{"formula": "monoclinic calcium aluminum silicon nitride", "sg": "No. 9", "xc": "r²SCAN", "formation energy [eV/atom]": -1.53}
{"formula": "UNbO4Cl2", "sg": "P21/m", "xc": "r2SCAN+rVV10", "crystallographic density Dx [g/cc]": 5.58, "decomposition energy ΔEd (compound minus competing phases) [meV atom⁻¹]": 44, "energy of cohesion [eV/atom]": 6.12}
{"formula": "rhombohedral HfSnO3", "sg": "No. 160", "xc": "r²SCAN", "magnetic moment per atom [μ_B/atom]": 0.00}
{"formula": "trigonal AlGeTe3", "sg": "No. 164", "xc": "r2SCAN+D4", "magnetic moment per atom [μ_B/atom]": 0.00}